Q: What does r²SCAN give for bazirite (barium zirconium silicate) (remark: signs depend on the cell's orientation)?
A: The Pockels coefficient (r22) is -1.46 pm/V.